Calculated properties

Q: What does PET-MAD-S 1.6 (machine-learned potential) give for Hf2WB2 [P4/mbm]?
A: The K0 is 195 GPa.